Calculated properties

Compound  Symmetry  Theory  Remark  Result
Sn–Zn–In–O glass (23.1 at.% Sn, 9.7 at.% Zn, 4.5 at.% In and 62.7 at.% O)  -  r2SCAN+rVV10  a learned potential made the glass  density 6.450 g/cm³; Young's modulus 123 GPa; mean coordination of the cations 5.45; mean bond length 2.059 Å; formation energy -1.72 eV/atom
Sc2Ru3Ga  Cmmm  hybrid DFT (HSE06)  without LO-TO splitting  highest zone-center phonon frequency 271 cm⁻¹